Computed values

Within r2SCAN meta-GGA, Mg3 Ni20 P6 [Fm3̄m, No. 225] is found to have a zero-point lattice expansion ΔV/V of 0.62 % of volume, a 300 K volume of 11.61 Å³ per atom, a density ρ at T = 300 K of 7.06 g/cm3, a B_static of 187 GPa, a 0 K bulk modulus of 183 GPa and a 300 K bulk modulus of 178 GPa.